First-principles data

With MACE-MPA-0 (machine-learned potential), we obtain for InAl in Pm-3m, #221 a volume of the conventional unit cell of 43.79 Å³ and a number of atoms in the cell of 2.
Calculations on V8Pt in I4/mmm, #139 with SevenNet-l3i5 (machine-learned potential) yield a unit cell volume of 249.7 Å³ and a number of atoms in the cell of 18.
With r²SCAN, we obtain for Be2HgZnTeSe3 in Cm, #8 a volume of the unit cell of 732.1 Å³ and a number of formula units Z of 4.
With r²SCAN, we obtain for Ag2AlF5 in Immm, #71 a conventional cell volume of 206.5 Å³, a number of formula units Z of 2 and a volume per atom of 12.91 Å³.